1. ScTi2Pd2In3 [Amm2]: r²SCAN Sc 3d partial density of states at the Fermi level per eV per Sc atom 0.70, Ti 3d partial density of states at the Fermi level per eV per Ti atom 1.35, Pd 4d partial density of states at the Fermi level per eV per Pd atom 0.20, In 5s partial density of states at the Fermi level per eV per In atom 0.031, In 5p partial density of states at the Fermi level per eV per In atom 0.25
2. CuRh<sub>5</sub>Y<sub>2</sub>Si<sub>2</sub> [No. 127]: r²SCAN Y 4d partial density of states at the Fermi level per eV per Y atom 0.30, Rh 4d partial density of states at the Fermi level per eV per Rh atom 0.34, Cu 3d partial density of states at the Fermi level per eV per Cu atom 0.10, Si 3p partial density of states at the Fermi level per eV per Si atom 0.21
3. Sn<sub>3</sub>Th<sub>5</sub> [No. 193]: r²SCAN Th 6d partial density of states at the Fermi level per eV per Th atom 0.59, Th 5f partial density of states at the Fermi level per eV per Th atom 0.17, Sn 5s partial density of states at the Fermi level per eV per Sn atom 0.006, Sn 5p partial density of states at the Fermi level per eV per Sn atom 0.11
4. tellurohauchecornite (Ni<sub>9</sub>BiTeS<sub>8</sub>): r²SCAN Bi 6s partial density of states at the Fermi level per eV per Bi atom 0.079, Bi 6p partial density of states at the Fermi level per eV per Bi atom 0.36, Ni 3d partial density of states at the Fermi level per eV per Ni atom 0.54, Te 5s partial density of states at the Fermi level per eV per Te atom 0.013, Te 5p partial density of states at the Fermi level per eV per Te atom 1.14, S 3p partial density of states at the Fermi level per eV per S atom 0.26
5. Ba6RhTe2I3 [C2/m]: r2SCAN+rVV10 Ba 5d partial density of states at the Fermi level per eV per Ba atom 1.05, Rh 4d partial density of states at the Fermi level per eV per Rh atom 0.33, Te 5s partial density of states at the Fermi level per eV per Te atom 0.005, Te 5p partial density of states at the Fermi level per eV per Te atom 0.039, I 5p partial density of states at the Fermi level per eV per I atom 0.043
6. Pt<sub>5</sub>RhV<sub>2</sub> [No. 55]: r²SCAN V 3d partial density of states at the Fermi level per eV per V atom 1.49, Rh 4d partial density of states at the Fermi level per eV per Rh atom 0.91, Pt 5d partial density of states at the Fermi level per eV per Pt atom 0.64
7. Al<sub>4</sub>La [No. 139]: r²SCAN La 5d partial density of states at the Fermi level per eV per La atom 0.84, La 4f partial density of states at the Fermi level per eV per La atom 0.17, Al 3p partial density of states at the Fermi level per eV per Al atom 0.22
8. SrNiC [P4/nmm]: r2SCAN+rVV10 Sr 4d partial density of states at the Fermi level per eV per Sr atom 0.30, Ni 3d partial density of states at the Fermi level per eV per Ni atom 0.63, C 2p partial density of states at the Fermi level per eV per C atom 0.33
9. Li3PaHf2Se6 [C2/m]: r²SCAN Pa 6d partial density of states at the Fermi level per eV per Pa atom 0.36, Pa 5f partial density of states at the Fermi level per eV per Pa atom 1.22, Hf 5d partial density of states at the Fermi level per eV per Hf atom 0.70, Se 4p partial density of states at the Fermi level per eV per Se atom 0.053
10. Sn<sub>2</sub>CuBaS<sub>4</sub> [No. 63]: r²SCAN Ba 5d partial density of states at the Fermi level per eV per Ba atom 0.13, Cu 3d partial density of states at the Fermi level per eV per Cu atom 0.16, Sn 5s partial density of states at the Fermi level per eV per Sn atom 0.31, Sn 5p partial density of states at the Fermi level per eV per Sn atom 0.072, S 3p partial density of states at the Fermi level per eV per S atom 0.26
11. Sc6Pt5In [Cmmm]: r²SCAN Sc 3d partial density of states at the Fermi level per eV per Sc atom 0.57, Pt 5d partial density of states at the Fermi level per eV per Pt atom 0.23, In 5s partial density of states at the Fermi level per eV per In atom 0.034, In 5p partial density of states at the Fermi level per eV per In atom 0.50
12. PdNi<sub>8</sub>Sc<sub>3</sub> [No. 160]: r²SCAN Sc 3d partial density of states at the Fermi level per eV per Sc atom 0.52, Ni 3d partial density of states at the Fermi level per eV per Ni atom 0.82, Pd 4d partial density of states at the Fermi level per eV per Pd atom 0.24
13. TiZr<sub>2</sub>Hf [No. 119]: r²SCAN Hf 5d partial density of states at the Fermi level per eV per Hf atom 1.04, Zr 4d partial density of states at the Fermi level per eV per Zr atom 1.05, Ti 3d partial density of states at the Fermi level per eV per Ti atom 1.43
14. BaMg7Al5 [Imm2]: r²SCAN Ba 5d partial density of states at the Fermi level per eV per Ba atom 0.53, Al 3p partial density of states at the Fermi level per eV per Al atom 0.39
15. SnRh<sub>4</sub>Ca<sub>2</sub>Ge<sub>3</sub> [No. 115]: r²SCAN Ca 3d partial density of states at the Fermi level per eV per Ca atom 0.35, Rh 4d partial density of states at the Fermi level per eV per Rh atom 0.44, Sn 5s partial density of states at the Fermi level per eV per Sn atom 0.044, Sn 5p partial density of states at the Fermi level per eV per Sn atom 0.47, Ge 4s partial density of states at the Fermi level per eV per Ge atom 0.041, Ge 4p partial density of states at the Fermi level per eV per Ge atom 0.39
16. AuScSi [No. 187]: r²SCAN Sc 3d partial density of states at the Fermi level per eV per Sc atom 0.22, Au 5d partial density of states at the Fermi level per eV per Au atom 0.030, Si 3p partial density of states at the Fermi level per eV per Si atom 0.070
17. Sr5Pa5O18 [P-1]: r²SCAN Sr 4d partial density of states at the Fermi level per eV per Sr atom 0.028, Pa 6d partial density of states at the Fermi level per eV per Pa atom 0.010, Pa 5f partial density of states at the Fermi level per eV per Pa atom 0.22, O 2p partial density of states at the Fermi level per eV per O atom 0.35
18. Pd<sub>2</sub>Y<sub>2</sub>Si<sub>3</sub> [No. 63]: r²SCAN Y 4d partial density of states at the Fermi level per eV per Y atom 0.55, Pd 4d partial density of states at the Fermi level per eV per Pd atom 0.32, Si 3p partial density of states at the Fermi level per eV per Si atom 0.32
19. AlGaNi<sub>4</sub>Mn<sub>2</sub> [No. 123]: r²SCAN Mn 3d partial density of states at the Fermi level per eV per Mn atom 0.25, Ni 3d partial density of states at the Fermi level per eV per Ni atom 0.38, Ga 4s partial density of states at the Fermi level per eV per Ga atom 0.049, Ga 4p partial density of states at the Fermi level per eV per Ga atom 0.29, Al 3p partial density of states at the Fermi level per eV per Al atom 0.30
20. AlZnSb<sub>2</sub> [No. 122]: r2SCAN+rVV10 Zn 3d partial density of states at the Fermi level per eV per Zn atom 0.040, Al 3p partial density of states at the Fermi level per eV per Al atom 0.17, Sb 5s partial density of states at the Fermi level per eV per Sb atom 0.016, Sb 5p partial density of states at the Fermi level per eV per Sb atom 0.97
21. monoclinic CoGe2Tb2 [C2/m, monoclinic]: r²SCAN Tb 5d partial density of states at the Fermi level per eV per Tb atom 0.46, Co 3d partial density of states at the Fermi level per eV per Co atom 0.87, Ge 4s partial density of states at the Fermi level per eV per Ge atom 0.014, Ge 4p partial density of states at the Fermi level per eV per Ge atom 0.21
22. MnNbHf [No. 74]: r²SCAN Hf 5d partial density of states at the Fermi level per eV per Hf atom 0.54, Nb 4d partial density of states at the Fermi level per eV per Nb atom 0.53, Mn 3d partial density of states at the Fermi level per eV per Mn atom 0.54
23. Sn<sub>4</sub>Pt<sub>4</sub>Sc<sub>3</sub> [No. 71]: r²SCAN Sc 3d partial density of states at the Fermi level per eV per Sc atom 0.71, Pt 5d partial density of states at the Fermi level per eV per Pt atom 0.23, Sn 5s partial density of states at the Fermi level per eV per Sn atom 0.016, Sn 5p partial density of states at the Fermi level per eV per Sn atom 0.28
24. Y4NiPt3 [Pmm2]: r²SCAN Y 4d partial density of states at the Fermi level per eV per Y atom 0.84, Ni 3d partial density of states at the Fermi level per eV per Ni atom 0.38, Pt 5d partial density of states at the Fermi level per eV per Pt atom 0.13
25. La2Zn3 [Fdd2]: r²SCAN La 5d partial density of states at the Fermi level per eV per La atom 1.59, La 4f partial density of states at the Fermi level per eV per La atom 0.16, Zn 3d partial density of states at the Fermi level per eV per Zn atom 0.014
26. AuPt<sub>2</sub>Mg<sub>8</sub> [No. 71]: r²SCAN Pt 5d partial density of states at the Fermi level per eV per Pt atom 0.13, Au 5d partial density of states at the Fermi level per eV per Au atom 0.047
27. DyAsSe [No. 62]: r²SCAN Dy 5d partial density of states at the Fermi level per eV per Dy atom 0.001, As 4s partial density of states at the Fermi level per eV per As atom 0.002, As 4p partial density of states at the Fermi level per eV per As atom 0.009, Se 4p partial density of states at the Fermi level per eV per Se atom 0.001
28. Ir<sub>3</sub>TiB<sub>4</sub> [No. 176]: r²SCAN Ti 3d partial density of states at the Fermi level per eV per Ti atom 1.46, Ir 5d partial density of states at the Fermi level per eV per Ir atom 0.37, B 2p partial density of states at the Fermi level per eV per B atom 0.13
29. Sr2Zn4AlSn3 [P-4m2]: r²SCAN Sr 4d partial density of states at the Fermi level per eV per Sr atom 0.22, Zn 3d partial density of states at the Fermi level per eV per Zn atom 0.009, Al 3p partial density of states at the Fermi level per eV per Al atom 0.34, Sn 5s partial density of states at the Fermi level per eV per Sn atom 0.030, Sn 5p partial density of states at the Fermi level per eV per Sn atom 0.27
30. RuCu<sub>2</sub>Sr<sub>3</sub>O<sub>9</sub> [No. 164]: r2SCAN+U Sr 4d partial density of states at the Fermi level per eV per Sr atom 0.057, Cu 3d partial density of states at the Fermi level per eV per Cu atom 0.11, Ru 4d partial density of states at the Fermi level per eV per Ru atom 2.11, O 2p partial density of states at the Fermi level per eV per O atom 0.38
31. IrNiFe<sub>6</sub> [No. 123]: r²SCAN Fe 3d partial density of states at the Fermi level per eV per Fe atom 0.30, Ni 3d partial density of states at the Fermi level per eV per Ni atom 0.60, Ir 5d partial density of states at the Fermi level per eV per Ir atom 0.25
32. TiTaMo2 [Fm-3m]: r²SCAN Ti 3d partial density of states at the Fermi level per eV per Ti atom 1.14, Ta 5d partial density of states at the Fermi level per eV per Ta atom 0.56, Mo 4d partial density of states at the Fermi level per eV per Mo atom 1.19